{"compound": "monoclinic Ge2TeS2", "space_group": "No. 9", "method": "HSE06, on the structure from r2SCAN+rVV10", "electronic permittivity in HSE06": 6.00}